## Cu2PtBr6 (P-31m)
r2SCAN+rVV10 results
volume of the unit cell (9 atoms): 203.0 Å³

## Sr₃Au₂Sn₂Pb₂ (Cm, #8)
DFT (r2SCAN) results
volume of the unit cell: 535.5 Å³
number of atoms in the cell: 18

## Gd2CuMnO6 (P21/c)
r2SCAN+U results
volume of the unit cell (20 atoms): 225.8 Å³
volume per atom: 11.29 Å³

## K₂ZrTaO₆ (Fm3̄m, #225)
DFT-PBEsol results
volume of the unit cell (Z = 4): 542.0 Å³

## Sc₄InYN₆ (C2/m, #12)
DFT-PBEsol results
volume of the unit cell (24 atoms): 286.3 Å³
volume per atom: 11.93 Å³

## Ti₂CdBr₄ (C2/m, #12)
PET-OMat-S (machine-learned potential) results
remark: doubtful: it relaxed to a cell whose proportions differ from the given one's by over 8%
volume of the unit cell: 447.4 Å³
number of formula units Z: 2
volume per atom: 31.96 Å³

## Sc₃Np(BO₃)₄ (R3, #146)
r2SCAN+U results
volume of the unit cell (hexagonal axes, Z = 3): 661.8 Å³
volume per atom: 11.03 Å³

## CdHg₃Mg₂O₆ (P1, #1)
DFT (r2SCAN) results
volume of the unit cell: 183.7 Å³
number of atoms in the cell: 12
volume per atom: 15.31 Å³

## L12 ScIn₃
PET-OMAD-S (machine-learned potential) results
volume of the unit cell (Z = 1): 87.97 Å³
volume per atom: 21.99 Å³

## Ba₂Cu₃Ag (Cm, #8)
DFT (r2SCAN) results
volume of the unit cell (Z = 2): 311.5 Å³

## PdNiSi (F-43m)
DFT-PBE results
volume of the unit cell (Z = 4): 175.8 Å³
volume per atom: 14.65 Å³

## PtTeI2 (P21/m)
rev-vdW-DF2 results
volume of the unit cell: 268.5 Å³
number of atoms in the cell: 8
volume per atom: 33.57 Å³